crystal, case, functional, remark, effective correlation energy U_eff at q = -1 [eV]
a-InGaZnO4, "Tl dopant on an In site, site average", HSE06, this method failed its lab check; a learned potential made the glass, -0.52